Calculated properties

Ti4CrZn3 (P4/mmm) was studied in DFT-r2SCAN, where its unit cell volume (Z = 1) equals 121.4 Å³.